Calculated properties

We ran r2SCAN+rVV10 on Nb$_{2}$Se$_{6}$W (C2/m) and found that its volume is 22.0 Å^3/atom.
When thallium bismuth diselenide (TlBiSe$_{2}$) (R$\bar{3}$m) (at a temperature of 300 K) is calculated with r2SCAN+rVV10, the lattice thermal conductivity κ$_{L}$ of an individual 100 nm crystallite along the a axis is 1.0 W/(m·K), the intragrain lattice thermal conductivity along b for a grain size of 100 nm is 1.0 W/(m·K) and the phonon thermal conductivity in the c direction inside one 100 nm grain is 0.73 W/(m·K).
We ran r²SCAN on Co$_{5}$Fe$_{4}$ (I4/mmm) and found that its bulk modulus K is 196 GPa.
When MgLi2SnTe4 (I-4) is calculated with SevenNet-l3i5 (machine-learned potential), the lowest zone-center optical phonon frequency (negative if imaginary) is 36.93 cm^-1.